Li2BiCo3O8 (R-3m) | r2SCAN+U | magnetic moment 0.00 μB per formula unit